GGA-PBEsol run on Sn7C (space group Pmm2) (remark: without LO-TO splitting) finished: ω_max(Γ) = 491 cm⁻¹